DFT results

With DFT-r2SCAN, we obtain for Ti9Mo3Al4 (space group Pmm2) a volume of the conventional unit cell of 258.2 Å³, a number of formula units Z of 1 and a volume per atom of 16.14 Å³. Calculations on Cs2SrZn2S4 (space group C2/m) with DFT-PBEsol yield a volume of the unit cell (18 atoms) of 486.3 Å³. With vdW-DF, we obtain for ZnVAsO6 (space group Cm) a unit-cell volume of 237.1 Å³ and a number of formula units Z of 2. With DFT-PBEsol, we obtain for RbLiS2 (space group P3m1) a unit cell volume of 208.4 Å³ and a number of formula units Z of 2. Calculations on Ti2MoAl2 (space group P-1) with DFT-r2SCAN yield a unit cell volume (5 atoms) of 79.47 Å³. Calculations on CeOs4P12 (space group Im-3) with B3LYP yield a unit cell volume of 546.4 Å³ and a number of atoms in the cell of 34. With PET-OMAD-S (machine-learned potential), we obtain for InAlGa2S6 (space group Cm) a unit cell volume of 399.3 Å³ and a number of formula units Z of 2. With SevenNet-0 (machine-learned potential), we obtain for AlTaO4 (aluminium tantalate) (space group Cmmm) a unit cell volume of 127.1 Å³ and a number of formula units Z of 2.